LuY₁₅O₂₄ in No. 5 was studied in r²SCAN, where its electric field gradient (EFG) Vzz at lutetium nuclei equals -13.1 ×10²¹ V/m², its ηQ(Lu) equals 0.37, its Lu NQCC (absolute value) equals 1105 MHz and its position of the highest-frequency peak in the lutetium NQR spectrum equals 233 MHz.
Within r²SCAN, La₂CuN in No. 63 is found to have an electric field gradient (EFG) Vzz at copper nuclei of 5.59 ×10²¹ V/m², a ηQ(Cu) of 0.59, a Cu NQCC (absolute value) of 29.7 MHz, a position of the highest-frequency peak in the copper NQR spectrum of 15.7 MHz, an electric field gradient (EFG) Vzz at nitrogen nuclei of -2.02 ×10²¹ V/m² and a ηQ(N) of 0.09.
PtGeS4 in P2/m was studied in r²SCAN+rVV10, where its electric field gradient (EFG) Vzz at germanium nuclei equals -3.52 ×10²¹ V/m², its ηQ(Ge) equals 0.59, its Ge NQCC (absolute value) equals 16.7 MHz and its position of the highest-frequency peak in the germanium NQR spectrum equals 2.70 MHz.
VSb₂F₈ in No. 15 was studied in r²SCAN+U, where its electric field gradient (EFG) Vzz at vanadium nuclei equals -1.23 ×10²¹ V/m², its ηQ(V) equals 0.33, its V NQCC (absolute value) equals 1.54 MHz, its position of the highest-frequency peak in the vanadium NQR spectrum equals 0.327 MHz, its electric field gradient (EFG) Vzz at antimony nuclei equals -36.2 ×10²¹ V/m² and its ηQ(Sb) equals 0.04.